First-principles data

When LaPtGe (space group I41md) is calculated with r2SCAN, the volume of the conventional unit cell is 276.7 Å³ and the number of formula units Z is 4.